Simulation summary

* Al2NbNi8Rh in P4/mmm, No. 123: r2SCAN interband ε2 (3 eV) 16, interband ε2 (5 eV) 7.7
* ilmenite silver antimonate in R-3, No. 148, hole transport: r2SCAN + spin-orbit coupling (remark: The undoped crystal's own electrons and holes change the coefficient by 10 μV/K or more up to 10¹⁹ per cm³ at 600 K and up to 10²⁰ at 900 K, and the second set's often at heavier doping and lower temperature too. Those values, of which some even have their sign reversed, hang on the gap, and on giving electrons and holes the same relaxation time. r2SCAN usually makes a gap too narrow. HSE06 gives these bands a gap of 1.79 eV) highest power factor over relaxation time (300 K) 31 ×10¹⁰ W/(m K² s), highest power factor over relaxation time (600 K) 40 ×10¹⁰ W/(m K² s), highest power factor over relaxation time (900 K) 38 ×10¹⁰ W/(m K² s)
* AgAlCd2Te4 in I-42m, No. 121: LDA mean electron mass 0.08 m_e
* TaW3 in Immm: r2SCAN interband ε2 (0.5 eV) 42, interband ε2 (0.75 eV) 33, interband ε2 (1 eV) 33, interband ε2 (1.25 eV) 33, interband ε2 (1.5 eV) 30, interband ε2 (2 eV) 23